Calculations on tetragonal AuCu2Ga (No. 119) with DFT-r2SCAN yield an electrons per atom (filled shells, Cu 3d) of 9.8, a band centre from the Fermi level (filled shells, Cu 3d) of -3.04 eV, an electrons per atom (filled shells, Au 5d) of 9.6, a band centre from the Fermi level (filled shells, Au 5d) of -5.54 eV, an electrons per atom (filled shells, Ga 4s) of 1.4 and a band centre from the Fermi level (filled shells, Ga 4s) of -7.12 eV.
Calculations on Sc6Pt2Ga (Immm) with DFT-r2SCAN yield an electrons per atom (filled shells, Ga 4p) of 2.9 and a band centre from the Fermi level (filled shells, Ga 4p) of -2.02 eV.
With r2SCAN+rVV10, we obtain for triclinic C15H15N5O3Zn (No. 2) an electrons per atom (filled shells, N 2p) of 3.7, a band centre from the valence band top (filled shells, N 2p) of -5.62 eV, an electrons per atom (filled shells, H 1s) of 0.7 and a band centre from the valence band top (filled shells, H 1s) of -6.95 eV.
Calculations on monoclinic Ag4Mg3Sn2 (No. 12) with DFT-r2SCAN yield an electrons per atom (filled shells, Ag 4d) of 9.8, a band centre from the Fermi level (filled shells, Ag 4d) of -5.39 eV, an electrons per atom (filled shells, Sn 5s) of 1.7, a band centre from the Fermi level (filled shells, Sn 5s) of -7.66 eV, an electrons per atom (filled shells, Sn 5p) of 3.7 and a band centre from the Fermi level (filled shells, Sn 5p) of -2.98 eV.